{"formula": "potassium strontium aluminum silicide K2SrAl4Si4", "sg": "#139", "xc": "r2SCAN+rVV10", "cell volume V [Å³]": 496.8, "number of formula units Z": 2}
{"formula": "K2Na2Cu4TeSe3", "sg": "Cm", "xc": "DFT (r2SCAN)", "unit cell volume [Å³]": 551.7, "number of atoms in the cell": 24}
{"formula": "Ti-Pt-Sn compound TiPt6Sn", "sg": "#123", "xc": "PET-OMat-S (machine-learned potential)", "cell volume V [Å³]": 128.4, "number of atoms in the cell": 8, "volume per atom [Å³]": 16.05}
{"formula": "ZnCdO2", "sg": "P4/mmm", "xc": "PET-OMat-S (machine-learned potential)", "cell volume [Å³]": 48.62, "number of atoms in the cell": 4}